Computed values

formula & symmetry & functional & density of states at the Fermi level [per eV per atom] \\
\hline
La2SnBi & Cmcm & DFT-r2SCAN & 0.50 \\